* W2CoRh in Pmm2: PBEsol softest optical mode frequency at q = 0 (negative if unstable) 85.26 cm^-1, electron-phonon coupling constant λ 0.494, average distance an electron travels between collisions at 300 K 5.688 nm
* IrPt2Sn4 in R-3m, recoil-free γ-ray resonance absorption by iridium-193: r2SCAN Ir IS vs. Ir metal -0.39 mm/s
* Cs2Au2SnS4 in Fddd, for T = 300 K: r²SCAN+rVV10 frequency at 50% cumulative lattice thermal conductivity 25 cm^-1, frequency at 90% cumulative lattice thermal conductivity 80 cm^-1
* sapphire (Al2O3), C dopant on an Al site neighboring a N dopant on an O site: r2SCAN (remark: C_Al–N_O(-6) can rearrange into a lower defect; C_Al–N_O(-6) has rearranged away from the named sites; some electrons of C_Al–N_O(-6) may be the host's own; C_Al–N_O(-6) may not be converged; the host may rearrange around C_Al–N_O(-6)) metastable (−6/−5) CTL above the VBM 6.91 eV
* Sr2PtIrO6 in C2/m, (31-1) surface, ending in O over O, O and Sr, from the bulk band edges: HSE06 surface ionization potential 5.5 eV
* Al5As3S3 in Pmm2, H interstitial defect: DD-RSH-CAM (−1/+1) CTL above the VBM 1.83 eV, (−1/+1) CTL below the CBM 0.84 eV
* C14 Laves phase ThMn2: r2SCAN real part of the dielectric function at 633 nm -7.6, imaginary relative permittivity (2nk) at 633 nm 27
* MgNiGeO4 in Imma: r²SCAN+U elastic shear modulus 100 GPa, Young's modulus of elasticity 256 GPa, Poisson coefficient 0.28, density 5.21 g cm⁻³, bulk modulus under hydrostatic loading 192 GPa, elastic anisotropy index Aᵁ 0.09
* Al2Ga2P2NSb in Pmm2: HSE06 density of states within about 0.2 eV of the Fermi energy 0.053 states/eV per atom, VRH shear modulus G 51.29 GPa, polycrystalline Young's modulus (Hill) 128.7 GPa, ν (Hill average) 0.255, aggregate compressional wave velocity V_P 6.059 km s⁻¹, polycrystalline transverse sound velocity 3.475 km s⁻¹
* TlAgSe2 in P-31m: r²SCAN+D4 formation enthalpy 0.1 eV per atom
* C14H8Br2 in P21: HSE06 computed band gap E_g 3.6 eV
* Sc2MnGaC in P4/mmm: r2SCAN d ln M/d ln V 0.77, bulk modulus under hydrostatic loading 109 GPa